| formula | symmetry | case | method | remark | result |
|---|---|---|---|---|---|
| NbMoAs2 | Imm2 | - | r2SCAN | - | phonon-limited resistivity at 300 K 25.7 μΩ cm |
| Ruddlesden-Popper Sr2TiO4 | I4/mmm | As substituting for O (next to 1 Ti), 1 in 20 | r²SCAN+D3(BJ)-ATM | - | net spin moment of the cell 1 μB; largest spin moment on one atom 0.448 μB |
| Ag2TeF6 | P42/mnm | hole transport | r²SCAN with spin–orbit coupling | - | Seebeck coefficient at 300 K (doping 1e+18 per cm³) 690 μV/K; Seebeck coefficient at 300 K (doping 1e+19 per cm³) 492 μV/K; Seebeck coefficient at 300 K (doping 1e+20 per cm³) 293 μV/K; Seebeck coefficient at 300 K (doping 1e+21 per cm³) 97 μV/K |
| TiRhAs | F-43m | - | HSE06 | - | electronic permittivity 15.6; refractive index 3.95; birefringence 0.000; reflectance below the gap 0.355; electronic polarisability 9.94 Å³ per formula unit |
| RbLiAg2Te2 | C2/m | - | r²SCAN+rVV10 | - | electron density of states mass 0.31 m_e; effective density of conduction states at 300 K 4.3e+18 per cm³; distance to the next conduction band 1.24 eV; hole mass 0.56 m_e; hole density of states mass 1.6 m_e; effective density of valence states at 300 K 5.3e+19 per cm³ |
| CoS6F2 | P-1 | - | r²SCAN+rVV10 shifted to the HSE06 gap | - | calculated onset above band gap 0.82 eV; onset of direct absorption at 10 per μm 3.90 eV; direct absorption at 589 nm 0.00 per μm; efficiency of an ideal solar cell 0.5 μm thick by direct absorption 4.9 % |
| Mg2GeSe4 | Pnma | point defect F(Se), Wyckoff position 8d at (0.17, 0.52, 0.25), chemical potential limit that minimizes the defect formation energy | r²SCAN with HSE06 band edges | - | formation energy with Fermi level at valence band top (charge +1) 0.66 eV; formation energy with Fermi level at valence band top (charge 0) 1.97 eV; formation energy with Fermi level at valence band top (charge -1) 3.35 eV |
| Na2GeBr4 | Pbam | - | r²SCAN+rVV10 | - | field gradient Vzz (Na) 0.45 ×10²¹ V/m²; field gradient's asymmetry (Na) 0.70; quadrupole coupling size (Na) 1.13 MHz; highest NQR line (Na) 0.612 MHz; field gradient Vzz (Ge) -1.79 ×10²¹ V/m²; field gradient's asymmetry (Ge) 0.40 |
| Nb7Pt | P4/mmm | - | r2SCAN | - | lowest optical phonon at the zone centre (negative if imaginary) 98.79 cm⁻¹ |
| PuSi (plutonium monosilicide) | Pnma | (001) face, PuSi-terminated, with PuSi beneath | r2SCAN | - | tensile surface stress averaged over directions 1.0 N/m |
| Sr12MgAg6 | Im-3 | - | r2SCAN | - | magnetisation 0.003 T; spin polarisation at Fermi level 6 % |
| Ag2Cl2F | Cc | - | r2SCAN | - | states at the Fermi level per eV per atom of its element (Ag 4d) 0.62; states at the Fermi level per eV per atom of its element (Cl 3p) 0.58; states at the Fermi level per eV per atom of its element (F 2p) 0.21 |
| Au6MgAl | Fm-3m | - | r2SCAN | without LO-TO splitting | highest zone-center phonon 216 cm⁻¹ |
| Ba3Pd4As4 | Pmmm | - | r2SCAN | - | interband ε2 (0.5 eV) 30; interband ε2 (0.75 eV) 17; interband ε2 (1 eV) 12; interband ε2 (1.25 eV) 9.6; interband ε2 (1.5 eV) 11; interband ε2 (2 eV) 7.8 |
| TiPoO4 | Cmc21 | - | r²SCANh | - | magnetic moment 0.00 μB per atom |
| Y3Co4Ga2 | C2/m | - | r2SCAN | - | states at the Fermi level 0.54 per eV per atom |